- Fe4Ir3Ni in I4/mmm: DFT (PBEsol) (remark: not the ground state) unit-cell volume 194.2 Å³, number of formula units Z 2